Computed values

Calculations on niobium tungsten sulfide (NbWS₅) (Pm, #6) with PET-MAD, harmonic, on a structure that the potential relaxed and DFT didn't yield a first phononic band gap edge ratio from a machine-learned interatomic potential (upper/lower, 1 when there is no gap) of 1.17, a zero-point vibrational energy (ZPVE) from a machine-learning interatomic potential of 47.6 meV per atom and a S_vib (298 K, MLIP) of 172.9 J/(mol K).
Calculations on LaBiSbO₆ (P2₁/c, #14) with PET-MAD, harmonic, on a structure that the potential relaxed and DFT didn't yield a first phononic band gap edge ratio from a machine-learned interatomic potential (upper/lower, 1 when there is no gap) of 1.01, a zero-point vibrational energy (ZPVE) from a machine-learning interatomic potential of 60.8 meV per atom and a S_vib (298 K, MLIP) of 198.9 J/(mol K).
Calculations on AgFeO(SeO₃) (P2₁/c, #14) with PET-OMat, harmonic, on a structure that the potential relaxed and DFT didn't yield a first phononic band gap edge ratio from a machine-learned interatomic potential (upper/lower, 1 when there is no gap) of 1, a zero-point vibrational energy (ZPVE) from a machine-learning interatomic potential of 56.5 meV per atom and a S_vib (298 K, MLIP) of 174.3 J/(mol K).
Calculations on gadolinium aluminum oxide (GdAlO₃) (R3̄c, #167) with a learned potential, harmonic, on a structure that the potential relaxed and DFT didn't yield a first phononic band gap edge ratio from a machine-learned interatomic potential (upper/lower, 1 when there is no gap) of 1, a zero-point vibrational energy (ZPVE) from a machine-learning interatomic potential of 73.4 meV per atom and a S_vib (298 K, MLIP) of 88.5 J/(mol K).
Calculations on Ga7B3 (P21/m) with a learned potential, harmonic, on a structure that the potential relaxed and DFT didn't yield a first phononic band gap edge ratio from a machine-learned interatomic potential (upper/lower, 1 when there is no gap) of 1.05, a zero-point vibrational energy (ZPVE) from a machine-learning interatomic potential of 56.7 meV per atom and a S_vib (298 K, MLIP) of 310 J/(mol K).
Calculations on indium tungsten nitride (In₂WN₄) (Imma, #74) with PET-MAD, harmonic, on a structure that the potential relaxed and DFT didn't yield a first phononic band gap edge ratio from a machine-learned interatomic potential (upper/lower, 1 when there is no gap) of 1.05, a zero-point vibrational energy (ZPVE) from a machine-learning interatomic potential of 65.5 meV per atom and a S_vib (298 K, MLIP) of 146.3 J/(mol K).
With PET-MAD, harmonic, on a structure that the potential relaxed and DFT didn't, we obtain for scandium tungsten nitride (Sc₂WN₄) (Pnma, #62) a first phononic band gap edge ratio from a machine-learned interatomic potential (upper/lower, 1 when there is no gap) of 1.24, a zero-point vibrational energy (ZPVE) from a machine-learning interatomic potential of 74.4 meV per atom and a S_vib (298 K, MLIP) of 121.8 J/(mol K).
With a learned potential, harmonic, on a structure that the potential relaxed and DFT didn't, we obtain for zinc manganese palladium oxide (Zn₂MnPd₂O₈) (C2/m, #12) a first phononic band gap edge ratio from a machine-learned interatomic potential (upper/lower, 1 when there is no gap) of 1.06, a zero-point vibrational energy (ZPVE) from a machine-learning interatomic potential of 73.8 meV per atom and a S_vib (298 K, MLIP) of 218 J/(mol K).
Calculations on tantalum niobium selenide (TaNb₂Se₅) (P2₁/m, #11) with PET-OMat, harmonic, on a structure that the potential relaxed and DFT didn't yield a first phononic band gap edge ratio from a machine-learned interatomic potential (upper/lower, 1 when there is no gap) of 1, a zero-point vibrational energy (ZPVE) from a machine-learning interatomic potential of 31.8 meV per atom and a S_vib (298 K, MLIP) of 262.4 J/(mol K).
With PET-MAD, harmonic, on a structure that the potential relaxed and DFT didn't, we obtain for Mg₅CBi₂ (Cmcm, #63) a first phononic band gap edge ratio from a machine-learned interatomic potential (upper/lower, 1 when there is no gap) of 1.29, a zero-point vibrational energy (ZPVE) from a machine-learning interatomic potential of 38.3 meV per atom and a S_vib (298 K, MLIP) of 268.0 J/(mol K).
Calculations on LaNbO3 (Pma2) with PET-MAD, harmonic, on a structure that the potential relaxed and DFT didn't yield a first phononic band gap edge ratio from a machine-learned interatomic potential (upper/lower, 1 when there is no gap) of 1.01, a zero-point vibrational energy (ZPVE) from a machine-learning interatomic potential of 59.7 meV per atom and a S_vib (298 K, MLIP) of 102.0 J/(mol K).
Calculations on chalcopyrite LiInTe₂ with a learned potential, harmonic, on a structure that the potential relaxed and DFT didn't yield a first phononic band gap edge ratio from a machine-learned interatomic potential (upper/lower, 1 when there is no gap) of 1.23, a zero-point vibrational energy (ZPVE) from a machine-learning interatomic potential of 29.5 meV per atom and a S_vib (298 K, MLIP) of 159.2 J/(mol K).
With PET-OMat, harmonic, on a structure that the potential relaxed and DFT didn't, we obtain for platinum silver oxide (Pt₃AgO) (Pm, #6) a first phononic band gap edge ratio from a machine-learned interatomic potential (upper/lower, 1 when there is no gap) of 1.27, a zero-point vibrational energy (ZPVE) from a machine-learning interatomic potential of 35.4 meV per atom and a S_vib (298 K, MLIP) of 179.5 J/(mol K).
Calculations on Nb2FeCo (P2/c) with PET-OMat, harmonic, on a structure that the potential relaxed and DFT didn't yield a first phononic band gap edge ratio from a machine-learned interatomic potential (upper/lower, 1 when there is no gap) of 1, a zero-point vibrational energy (ZPVE) from a machine-learning interatomic potential of 32.4 meV per atom and a S_vib (298 K, MLIP) of 127.6 J/(mol K).
With a learned potential, harmonic, on a structure that the potential relaxed and DFT didn't, we obtain for La₃YNi₂TiSnO₁₂ (P2₁/m, #11) a first phononic band gap edge ratio from a machine-learned interatomic potential (upper/lower, 1 when there is no gap) of 1, a zero-point vibrational energy (ZPVE) from a machine-learning interatomic potential of 60.6 meV per atom and a S_vib (298 K, MLIP) of 418 J/(mol K).
Calculations on LaNbS4 (P2/c) with PET-MAD, harmonic, on a structure that the potential relaxed and DFT didn't yield a first phononic band gap edge ratio from a machine-learned interatomic potential (upper/lower, 1 when there is no gap) of 1.02, a zero-point vibrational energy (ZPVE) from a machine-learning interatomic potential of 37.6 meV per atom and a S_vib (298 K, MLIP) of 184.8 J/(mol K).
With a learned potential, harmonic, on a structure that the potential relaxed and DFT didn't, we obtain for BaRh₂Ge₄S₆ (Pbca, #61) a first phononic band gap edge ratio from a machine-learned interatomic potential (upper/lower, 1 when there is no gap) of 1.12, a zero-point vibrational energy (ZPVE) from a machine-learning interatomic potential of 41.3 meV per atom and a S_vib (298 K, MLIP) of 359 J/(mol K).
Calculations on bismuth aluminum oxide (Bi₃AlO₆) (P2₁, #4) with a learned potential, harmonic, on a structure that the potential relaxed and DFT didn't yield a first phononic band gap edge ratio from a machine-learned interatomic potential (upper/lower, 1 when there is no gap) of 1.07, a zero-point vibrational energy (ZPVE) from a machine-learning interatomic potential of 56.2 meV per atom and a S_vib (298 K, MLIP) of 260 J/(mol K).
Calculations on MgGa₂Se₂S₂ (R3̄m, #166) with a learned potential, harmonic, on a structure that the potential relaxed and DFT didn't yield a first phononic band gap edge ratio from a machine-learned interatomic potential (upper/lower, 1 when there is no gap) of 1.15, a zero-point vibrational energy (ZPVE) from a machine-learning interatomic potential of 38.1 meV per atom and a S_vib (298 K, MLIP) of 210.0 J/(mol K).
Calculations on aluminum chromium oxide (AlCrO₃) (R3̄, #148) with a learned potential, harmonic, on a structure that the potential relaxed and DFT didn't yield a first phononic band gap edge ratio from a machine-learned interatomic potential (upper/lower, 1 when there is no gap) of 1, a zero-point vibrational energy (ZPVE) from a machine-learning interatomic potential of 87.2 meV per atom and a S_vib (298 K, MLIP) of 57.5 J/(mol K).
Calculations on InGeSb (P3, #143) with a learned potential, harmonic, on a structure that the potential relaxed and DFT didn't yield a first phononic band gap edge ratio from a machine-learned interatomic potential (upper/lower, 1 when there is no gap) of 1, a zero-point vibrational energy (ZPVE) from a machine-learning interatomic potential of 26.5 meV per atom and a S_vib (298 K, MLIP) of 118.8 J/(mol K).
Calculations on gamma-WO₃ with a learned potential, harmonic, on a structure that the potential relaxed and DFT didn't yield a first phononic band gap edge ratio from a machine-learned interatomic potential (upper/lower, 1 when there is no gap) of 1.29, a zero-point vibrational energy (ZPVE) from a machine-learning interatomic potential of 76.6 meV per atom and a S_vib (298 K, MLIP) of 74.8 J/(mol K). As measured, it has a standard entropy of 75.9 J/(mol K) (298 K).
With PET-MAD, harmonic, on a structure that the potential relaxed and DFT didn't, we obtain for rhodium titanium sulfide (RhTiS₃) (P2₁/m, #11) a first phononic band gap edge ratio from a machine-learned interatomic potential (upper/lower, 1 when there is no gap) of 1.15, a zero-point vibrational energy (ZPVE) from a machine-learning interatomic potential of 43.5 meV per atom and a S_vib (298 K, MLIP) of 128.5 J/(mol K).
With PET-MAD, harmonic, on a structure that the potential relaxed and DFT didn't, we obtain for nickel indium carbide (NiInC) (Pm, #6) a first phononic band gap edge ratio from a machine-learned interatomic potential (upper/lower, 1 when there is no gap) of 1, a zero-point vibrational energy (ZPVE) from a machine-learning interatomic potential of 74.8 meV per atom and a S_vib (298 K, MLIP) of 77.1 J/(mol K).